According to DFT (PBEsol), RbTiSe2 (C2/c) (remark: other calculations of this phase find no net moment) has a net magnetic moment of 1.0 μB per formula unit.